Formula & Symmetry & Functional & Result \\
\hline
CNi₆Zn₂ & No. 225 & r2SCAN meta-GGA & cell volume V 377.3 Å³; number of formula units Z 4 \\
ScInN2 & R-3m & TPSS & cell volume V (hexagonal axes, 12 atoms) 146.1 Å³; volume per atom 12.17 Å³ \\
GdO₈V₂Y & No. 119 & DFT (PBE) & cell volume V 331.9 Å³; number of atoms in the cell 24 \\
Ni (nickel) & No. 139 & MEAM (force field) & cell volume V 22.04 Å³; number of atoms in the cell 2 \\
CrB₄ (chromium tetraboride) & No. 71 & HSE06 hybrid DFT & cell volume V 72.34 Å³; number of formula units Z 2; volume per atom 7.234 Å³ \\
CNTaZr & No. 160 & DFT (PBEsol) & cell volume V (hexagonal axes) 137.4 Å³; number of atoms in the cell 12 \\
Al₂HgSe₂ & No. 166 & vdW-DF3-opt2 & cell volume V (hexagonal axes) 408.0 Å³; number of formula units Z 3 \\
Sr2Nb2S7 & Cmc21 & r2SCAN meta-GGA & cell volume V 1068 Å³; number of formula units Z 4 \\
AsB₄P₂Sb & No. 160 & PET-OMat-S (machine-learned potential) & cell volume V (hexagonal axes) 333.9 Å³; number of atoms in the cell 24 \\
Au₃InLa & No. 63 & r2SCAN meta-GGA & cell volume V (Z = 4) 464.6 Å³; volume per atom 23.23 Å³ \\
Cs₄I₇La & No. 12 & r2SCAN+rVV10 & cell volume V 1282 Å³; number of formula units Z 2 \\
Cd₂S₂Te₃Zn₃ & No. 160 & DFT-LDA & cell volume V (hexagonal axes) 764.7 Å³; number of formula units Z 3 \\
Be₂Mg₂SeTe₃ & No. 160 & MS1 & cell volume V (hexagonal axes) 632.2 Å³; number of formula units Z 3; volume per atom 26.34 Å³ \\
C₄NbTa₄ & No. 87 & DFT (PBEsol) & cell volume V 215.6 Å³; number of atoms in the cell 18 \\
C6H28N6S6Pb2 & P-1 & DFT-LDA & cell volume V 975.8 Å³; number of formula units Z 2 \\
HfK₂Li₂Te₄ & No. 21 & DFT (PBEsol) & cell volume V 594.1 Å³; number of formula units Z 2; volume per atom 33.00 Å³ \\
BaCu₂Ga & No. 166 & TM & cell volume V (hexagonal axes) 262.8 Å³; number of atoms in the cell 12 \\
AgLiTe & No. 129 & r2SCAN+rVV10 & cell volume V 130.4 Å³; number of atoms in the cell 6 \\
Cu₂O₂Se₂Sr₂Zn & No. 139 & DFT-LDA & cell volume V 284.8 Å³; number of formula units Z 2 \\
NTiZnZr₂ & No. 123 & r2SCAN meta-GGA & cell volume V (Z = 1) 81.15 Å³ \\
FeSn₂Zr₆ & No. 189 & DFT (PBEsol) & cell volume V (Z = 1) 186.3 Å³; volume per atom 20.70 Å³ \\
TaNbAl4 & F-43m & DFT (PBEsol) & cell volume V 372.5 Å³; number of atoms in the cell 24 \\
MoO₆W & No. 99 & DFT (PBE) & cell volume V 115.5 Å³; number of formula units Z 1 \\
NiSeTe & No. 156 & PET-OMAD-S (machine-learned potential) & cell volume V (3 atoms) 58.37 Å³ \\
V3AlC2 & P63/mmc & r2SCAN meta-GGA & cell volume V 130.6 Å³; number of atoms in the cell 12 \\
Ni₁₃V₂ & No. 2 & r2SCAN meta-GGA & cell volume V 160.3 Å³; number of formula units Z 1 \\
CaS₄Y₄ & No. 12 & r2SCAN meta-GGA & cell volume V 417.1 Å³; number of atoms in the cell 18 \\
ZrP₂ (zirconium diphosphide) & No. 191 & DFT (PBE) & cell volume V (3 atoms) 49.38 Å³ \\
Al₄Ir₂Mn & No. 166 & r2SCAN meta-GGA & cell volume V (hexagonal axes) 313.1 Å³; number of formula units Z 3 \\
cubic germanium monotelluride & No. 225 & DFT-LDA & cell volume V 199.6 Å³; number of atoms in the cell 8 \\
KMg₂P₃Zn₂ & No. 166 & LAK & cell volume V (hexagonal axes, Z = 3) 523.9 Å³; volume per atom 21.83 Å³ \\
RbIBr₂ (rubidium dibromoiodate) & No. 166 & SCAN & cell volume V (hexagonal axes) 451.5 Å³; number of atoms in the cell 12; volume per atom 37.62 Å³ \\